DFT results

Ni3ScO6 (R-3) was studied in r2SCAN (remark: the magnetic order is undecided), where its total spin moment equals 0.00 μB/formula unit.